Computed values

Crystal; Space group; System; Functional; Remark; Result
triclinic Tl2SiSeS2; P-1; -; r2SCAN+rVV10; -; "density-of-states mass of conduction electrons 0.89 m0; effective density of states for electrons at T = 300 K 2.1e+19 per cm³; energy separation to the next conduction band 0.66 eV; hole eff. mass 0.77 m0; valence-band density-of-states effective mass 1.8 m0; effective DOS N_v (T = 300 K) 6.3e+19 per cm³"
PdCd2Cu2Au2; Pm; 2 + 2 superlattice; PET-MAD-S 1.6 (machine-learned potential); -; average volume per atom 17.2 A^3/atom
tetragonal ordered Ge0.625Sn0.375; P-4m2; -; DFT (r2SCAN); -; DOS near E_F (about ±0.2 eV) 0.053 states/eV per atom
monoclinic CaV2(PO4)2; C2/c; -; r2SCAN+U; -; "mean net atomic charge of Ca from Bader analysis 1.67 e; mean net atomic charge of V from Bader analysis 1.58 e; mean net atomic charge of P from Bader analysis 3.88 e; mean net atomic charge of O from Bader analysis -1.57 e"
cubic antiperovskite Ca3GeO; Pm-3m; N on Ge's site; r2SCAN with HSE06 band edges; -; "no. of unpaired e⁻ (charge +1) 0.00; no. of unpaired e⁻ (charge 0) 1"
orthorhombic K3B3O4(OH)4·2H2O; Cmc21; -; DFT (r2SCAN); -; maximum energy harvesting figure of merit 1.5 GPa
KSrLaTi2ReO9; P3c1; -; r2SCAN+U; -; "turn angle per unit length of the magnetic spiral 430 ° per nm; modulation period of the spiral spin structure 8 Å; angular deviation δθ from collinearity for the nearest twisted spin pair in the magnetic spiral 60 degrees"
orthorhombic La3EuO4Cl4; Pmm2; -; DFT (r2SCAN); -; Eu atomic magnetic moment μ(Eu) 5.98 μ_B
half-Heusler ScPtBi; -; -; PET-OMAD-S (machine-learned potential); -; "G_Hill 47.18 GPa; Hill Young's modulus E_H 123.0 GPa; elastic modulus C11 156.2 GPa; elastic modulus C12 77.97 GPa; elastic modulus C44 53.46 GPa; highest Γ-point phonon frequency of the simulation cell 224.0 cm^-1"
Zr3PdPtAuZn3; P-6; -; DFT (r2SCAN); -; "11 component of the elastic stiffness tensor in Voigt notation 219 GPa; 12 component of the elastic stiffness tensor in Voigt notation 110 GPa; 13 component of the elastic stiffness tensor in Voigt notation 128 GPa; 33 component of the elastic stiffness tensor in Voigt notation 146 GPa; 44 component of the elastic stiffness tensor in Voigt notation 66.1 GPa"
tetragonal Pd3Ge; I4/mcm; -; DFT (r2SCAN); -; "interband contribution to ε_2 at 3 eV 14; interband contribution to ε_2 at 5 eV 6.4"
Mn2Pd5Au5; C2/m; -; DFT (r2SCAN); -; "plasma frequency 5.28 eV; square root of the mean-square Fermi velocity 7.66 ×10⁵ m/s; figure of merit ρ_0λ 14.5 ×10⁻¹⁶ Ω m²; minimum plasma energy ħω_p 5.19 eV; maximum plasma energy ħω_p 5.42 eV; resistivity–mean free path product along the best axis 14.1 ×10⁻¹⁶ Ω m²"
tetragonal Y4In2O; I4/mmm; (1 0 1) surface plane, top layer YO, then Y and, on the other side, top layer Y, then In; DFT (r2SCAN); -; "mean surface excess energy per unit area 1.16 J/m^2; azimuthally averaged mean surface stress (tensile > 0) 0.5 N/m"
orthorhombic HfPtGe; Pnma; -; r2SCAN+SOC; The undoped crystal's own electrons and holes change the coefficient by 10 μV/K or more up to 10²⁰ per cm³ at 300 K, up to 10²¹ at 600 K and up to 10²¹ at 900 K, and the second set's often at heavier doping and lower temperature too. Those values, of which some even have their sign reversed, hang on the overlap, and on giving electrons and holes the same relaxation time. HSE06 gives these bands no gap; "thermoelectric power of the undoped crystal parallel to the c axis at 300 K -33 μV/K; thermoelectric power of the undoped crystal parallel to the c axis at 600 K -33 μV/K; thermoelectric power of the undoped crystal parallel to the c axis at 900 K -45 μV/K"
cubic Hf4BN3; Pm-3m; neutral N self-interstitial (N_i), supercell size: 32 atoms, reference: pure elements; TPSS; doubtful: it includes the strain energy of another functional's geometry; formation enthalpy 1.94 eV
orthorhombic Fe14NiRh; Cmmm; -; DFT (r2SCAN); -; magnetic moment 2.49 μ_B/atom
Fm-3m Ag(100) on R-3m LaCuO2(11-20), fit 3; -; -; r2SCAN+rVV10 with HSE06 band edges; this method failed a lab check: a barrier's change between two metals on one substrate; "Schottky barrier Φ_n 1.65 eV; Schottky barrier Φ_p 2.16 eV"
monoclinic AsAl3N3Sb; Cm; at the lattice parameters of InAl3N3Sb; AM05; -; calculated energy gap 0.00 eV
tetragonal YPdAs; P4/nmm; neutral interstitial He (He_i), periodic cell with 24 atoms; TASK; -; DOS near E_F (about ±0.4 eV) 0.067 states/eV per atom
trigonal Sn4PtS10; P-3m1; neutral Sn vacancy (VSn) (site 2 of 2), supercell size: 45 atoms, reference: pure elements; HSE06+D3(BJ); doubtful: it includes the strain energy of another functional's geometry; formation enthalpy 3.64 eV
monoclinic SrBi2O4; C2/m; -; r2SCAN+rVV10; -; "6s-projected electron count per Bi site in the occupied bands 1.6; mean energy of the filled bismuth 6s states measured from the valence band edge -8.15 eV; 6p-projected electron count per Bi site in the occupied bands 1.6; mean energy of the filled bismuth 6p states measured from the valence band edge -2.93 eV; 2p-projected electron count per O site in the occupied bands 5.1; mean energy of the filled oxygen 2p states measured from the valence band edge -1.81 eV"
rhombohedral KPu4Br8; R-3m; -; r2SCAN+rVV10; -; ab-plane effective electron mass 11 m0
monoclinic HgZn2Te3; Cc; Te-on-Hg antisite defect (TeHg); DD-RSH-CAM; -; "(+2/+1) defect level above the top of the valence band 0.18 eV; (+2/+1) defect level below the bottom of the conduction band 1.60 eV; (+1/0) defect level above the top of the valence band 0.50 eV; (+1/0) defect level below the bottom of the conduction band 1.29 eV; (0/-1) defect level above the top of the valence band 1.34 eV; (0/-1) defect level below the bottom of the conduction band 0.45 eV"
monoclinic CsWCl6; C2/c; -; r2SCAN+U+rVV10; -; W-site μ_spin magnitude (incl. SOC) 0.62 μ_B